Hg$_{2}$Mg (I4/mmm)
functional: DFT (r2SCAN)
avg. imaginary dielectric constant from band-to-band transitions (800–2500 nm): 47.5
⟨σ$_{abs}$⟩/V over the 700–1350 nm band for a small sphere in H₂O: 2.6 μm² per μm³
⟨σ$_{abs}$⟩/V over the 400–700 nm band for a small sphere in H₂O: 8.3 μm² per μm³